La2TiRh3P4 (P-4m2) by r2SCAN meta-GGA => energy above the convex hull 88 meV atom⁻¹, cohesive energy (E_coh) 5.51 eV per atom, total density of states (TDOS) at EF 0.20 per eV per atom, γ_band 4.7 mJ/(mol K²), density 7.19 g cm⁻³
Sr4Pd3Au (Pmm2) by r2SCAN meta-GGA => energy above the convex hull 0.0 meV atom⁻¹, cohesive energy (E_coh) 3.53 eV per atom, total density of states (TDOS) at EF 0.36 per eV per atom, γ_band 6.72 mJ/(mol K²), density 6.48 g cm⁻³, ΔEf with SOC -0.667 eV per atom
HfNi8 (110) surface (I4/mmm), 10.7 Å film by PBEsol+DMFT => electronic specific heat coefficient Cel/T 93.78 mJ/(mol K²)
ZrTiN2 (P4/mmm) by r2SCAN meta-GGA => Cv(50 K) 8.0 J/(mol K), Cv(100 K) 30.0 J/(mol K), Cv(200 K) 61.6 J/(mol K), Cv(298 K) 77.6 J/(mol K), Cv(600 K) 93.2 J/(mol K), Cv(1000 K) 97.2 J/(mol K)
NiPd6Pt2 (C2/m) by r2SCAN meta-GGA => energy above the convex hull 40 meV atom⁻¹, cohesive energy (E_coh) 4.53 eV per atom, total density of states (TDOS) at EF 1.22 per eV per atom, γ_band 25.83 mJ/(mol K²), density 13.69 g cm⁻³, ΔEf with SOC -0.014 eV per atom
Ni3Bi2Te2 (C2/m) by PBEsol+DMFT => electronic specific heat coefficient Cel/T 12.117 mJ/(mol K²)
Ta3W4Cr (P4/mmm) by PBEsol+DMFT => electronic specific heat coefficient Cel/T 8.928 mJ/(mol K²)
InAsS (P2_1/m) by DFT (PBEsol) => frequency of the lowest Γ-point optical mode (negative values denote imaginary frequencies) 27.06 1/cm, average linear CTE at 300 K 17.54 ppm/K, average Grüneisen parameter at 300 K 1.732, isobaric heat capacity Cp at T = 300 K 72.93 J/(mol K), standard entropy at 298.15 K 110.61 J/(mol K)
Ta7NiSi4 (Amm2) by a learned potential, harmonic, on a structure that the potential relaxed and DFT didn't => upper-to-lower edge frequency ratio of the lowest phonon band gap (machine-learning potential, 1 if no gap) 1.54, zero-point energy from a machine-learned potential 39.8 meV atom⁻¹, MLIP vibrational entropy S_vib at 298 K 358 J/(mol K)
MgBeS2 (Cm) by r2SCAN meta-GGA => Cv(50 K) 10.4 J/(mol K), Cv(100 K) 32.4 J/(mol K), Cv(200 K) 66.0 J/(mol K), Cv(298 K) 81.2 J/(mol K), Cv(600 K) 94.4 J/(mol K), Cv(1000 K) 97.6 J/(mol K)
Fe5Sn (P-3m1) by r2SCAN meta-GGA => energy above the convex hull 49 meV atom⁻¹, cohesive energy (E_coh) 4.38 eV per atom, total density of states (TDOS) at EF 0.56 per eV per atom, γ_band 7.92 mJ/(mol K²), density 8.38 g cm⁻³, ΔEf with SOC 0.049 eV per atom
PdCoO2 delafossite by r2SCAN meta-GGA => frequency of the lowest Γ-point optical mode (negative values denote imaginary frequencies) 162.8 1/cm, average linear CTE at 300 K 5.823 ppm/K, linear thermal expansion coefficient perpendicular to the c axis at 300 K 6.837 ppm/K, linear expansion coefficient α∥c at 300 K 3.794 ppm/K, average Grüneisen parameter at 300 K 1.369, isobaric heat capacity Cp at T = 300 K 71.08 J/(mol K)
PbRhO3 (P6_3/mmc), on the lattice of BaRhO3 by PBEsol+DMFT => electronic specific heat coefficient Cel/T 11.435 mJ/(mol K²)
Ti6RhCu (I4/mmm) by PBEsol+DMFT => electronic specific heat coefficient Cel/T 25.960 mJ/(mol K²)
non-crystalline Fe0.68Co0.22B0.1 by r2SCAN meta-GGA (remark: a learned potential made the glass; some cells are partly ordered) => vibrational contribution to the entropy at 300 K 3.33 k_B per atom, zero point energy EZP 42.2 meV atom⁻¹
Rh3Ni (P6_3/mmc) by PBEsol+DMFT => electronic specific heat coefficient Cel/T 36.764 mJ/(mol K²)
WCrNi (Imma) by PBEsol+DMFT => electronic specific heat coefficient Cel/T 9.471 mJ/(mol K²)
Co4Ga (I4/m) by PBEsol+DMFT => electronic specific heat coefficient Cel/T 48.980 mJ/(mol K²)
Yb3Ni13B2 (P6/mmm) by r2SCAN meta-GGA => energy above the convex hull 6 meV atom⁻¹, cohesive energy (E_coh) 4.71 eV per atom, total density of states (TDOS) at EF 1.25 per eV per atom, γ_band 53.1 mJ/(mol K²), density 9.69 g cm⁻³
NbCu3 (I4/mmm) by DFT (PBEsol) => frequency of the lowest Γ-point optical mode (negative values denote imaginary frequencies) 174.0 1/cm, average linear CTE at 300 K 11.24 ppm/K, average Grüneisen parameter at 300 K 2.072, isobaric heat capacity Cp at T = 300 K 96.96 J/(mol K), standard entropy at 298.15 K 134.92 J/(mol K)
Sc3RhCo2 (P4/mmm) by PBEsol+DMFT => electronic specific heat coefficient Cel/T 10.146 mJ/(mol K²)
SnNb2F11 (Ibam) by r2SCAN meta-GGA => energy above the convex hull 43 meV atom⁻¹, cohesive energy (E_coh) 4.93 eV per atom, total density of states (TDOS) at EF 0.10 per eV per atom, γ_band 3.5 mJ/(mol K²), density 3.99 g cm⁻³, ΔEf with SOC -3.081 eV per atom
SrPdNpSe3 (P2_1/m) by r2SCAN+rVV10 => cohesive energy (E_coh) 4.84 eV per atom, total density of states (TDOS) at EF 0.16 per eV per atom, γ_band 2.22 mJ/(mol K²), density 7.16 g cm⁻³, ΔEf with SOC -1.581 eV per atom
CaPd4Al3 (R-3m) by r2SCAN meta-GGA => energy above the convex hull 61 meV atom⁻¹, cohesive energy (E_coh) 4.49 eV per atom, total density of states (TDOS) at EF 0.37 per eV per atom, γ_band 7.04 mJ/(mol K²), density 6.72 g cm⁻³